r²SCAN+rVV10 gives La₂SbTe (#59) an ε_2^inter(3 eV) of 8.1 and an ε_2^inter(5 eV) of 8.7.

DFT-PBEsol predicts that Cu₃Ga (#221) has a mean density of states in a window of roughly ±0.4 eV centred on E_F of 0.298 states/eV per atom.

rVV10 gives LaHBrI (#160) a minimum optical phonon frequency ω_min at the Γ point (imaginary modes negative) of 78.56 cm^-1.

WC predicts that HfAlC₂ (#123) ([001] axis strained uniaxially by +2.4%) has a mean density of states in a window of roughly ±0.2 eV centred on E_F of 0.594 states/eV per atom, a mean Fermi velocity ⟨v_F⟩ of 4.397 10⁵ m/s, a total energy per atom referenced to zero strain of 5.721 meV atom⁻¹ and a longitudinal stress in uniaxial tension (+) or compression (−) of 7.098 GPa.